Computed values

SCAN gives Al4GaAs5 (I-4m2) a conventional cell volume of 455.5 Å³ and a number of formula units Z of 2.
MACE-MPA-0 (machine-learned potential) gives IrTiO4 (I4_1md) a conventional cell volume of 263.8 Å³ and a number of formula units Z of 4.
PBEsol predicts that Ga2InB2Sb5 (R3m) has a conventional cell volume (hexagonal axes) of 753.4 Å³ and a number of formula units Z of 3.
r2SCAN predicts that CuSc6Sb2 (P-62m) has a conventional cell volume of 201.2 Å³ and a number of formula units Z of 1.
PBEsol predicts that PbZrBa2O6 (P4/mmm) has a conventional cell volume (Z = 1) of 151.0 Å³.
SevenNet-0 (machine-learned potential) gives rhombohedral GaLaO3 a conventional cell volume (hexagonal axes) of 364.7 Å³ and a number of atoms in the cell of 30.
r2SCAN+rVV10 predicts that BaFe2AsTe2 (Cmcm) has a conventional cell volume (24 atoms) of 664.8 Å³.
mBEEF gives YLi2O6I (R-3) a conventional cell volume (hexagonal axes) of 345.5 Å³, a number of atoms in the cell of 30 and a volume per atom of 11.52 Å³.
PET-MAD-S 1.6 (machine-learned potential) gives ScHf2N (P6_3/mmc) a conventional cell volume of 142.2 Å³ and a number of atoms in the cell of 8.
LDA gives Li3BN2 (C2/m) a conventional cell volume (Z = 2) of 104.4 Å³.
r2SCANh gives Nb16SrBa7O48 (Fmm2) a conventional cell volume of 3951 Å³ and a number of formula units Z of 4.
r2SCAN gives Rb6ICl5 (P-62m) a conventional cell volume of 460.9 Å³ and a number of atoms in the cell of 12.
r2SCAN predicts that GaRbC2O6 (R-3) has a conventional cell volume (hexagonal axes) of 380.7 Å³ and a number of atoms in the cell of 30.
r2SCAN gives Y2Sc3In2N7 (R3m) a conventional cell volume (hexagonal axes, Z = 3) of 531.2 Å³.
SevenNet-l3i5 (machine-learned potential) predicts that VTi3CN3 (P4mm) has a conventional cell volume (8 atoms) of 76.62 Å³.
rev-vdW-DF2 gives InB2P3 (Cmcm) a conventional cell volume (24 atoms) of 450.3 Å³ and a volume per atom of 18.76 Å³.
PBEsol gives chalcopyrite FeAgSe2 a conventional cell volume of 361.3 Å³ and a number of formula units Z of 4.
r2SCAN predicts that HfLa3N2 (I4/mmm) has a conventional cell volume of 266.3 Å³, a number of atoms in the cell of 12 and a volume per atom of 22.19 Å³.
r2SCAN+U predicts that Co3O5B (P2/m) has a conventional cell volume of 169.9 Å³ and a number of formula units Z of 2.
r2SCAN+rVV10 predicts that Bi4ZnLa2 (P-4m2) has a conventional cell volume of 212.8 Å³ and a number of atoms in the cell of 7.
SevenNet-l3i5 (machine-learned potential) predicts that Mn2Sr2OSe2F2 (I4/mmm) has a conventional cell volume of 341.3 Å³, a number of formula units Z of 2 and a volume per atom of 18.96 Å³.
PBEsol gives AlScO3 (Pm-3m) a conventional cell volume of 47.40 Å³, a number of formula units Z of 1 and a volume per atom of 9.480 Å³.
r2SCAN predicts that ZnCdO2 (P3m1) has a conventional cell volume (4 atoms) of 55.64 Å³ and a volume per atom of 13.91 Å³.
PBE predicts that Ru2IrNi (P3m1) has a conventional cell volume (Z = 1) of 53.48 Å³.
PBEsol predicts that cubic CsPbBr3 (Pm-3m) has a conventional cell volume of 201.5 Å³, a number of atoms in the cell of 5 and a volume per atom of 40.30 Å³.
r2SCAN gives CoU6 (I4/mcm) a conventional cell volume (Z = 4) of 539.0 Å³.
PBE predicts that TaMoN2 (P-3m1) has a conventional cell volume (4 atoms) of 41.96 Å³ and a volume per atom of 10.49 Å³.
PBEsol gives GaIr2Zr (P4/mmm) a conventional cell volume of 62.20 Å³ and a number of atoms in the cell of 4.
SevenNet-0 (machine-learned potential) gives SiCO4 (P1) a conventional cell volume of 147.6 Å³, a number of formula units Z of 2 and a volume per atom of 12.30 Å³.
r2SCAN predicts that Cu5Mo (P2/m) has a conventional cell volume of 73.84 Å³ and a number of formula units Z of 1.
PET-OMat-S (machine-learned potential) gives NiCaN (P4_2/mmc) a conventional cell volume (6 atoms) of 89.26 Å³.
LDA gives rock-salt NpTe a conventional cell volume (8 atoms) of 220.4 Å³.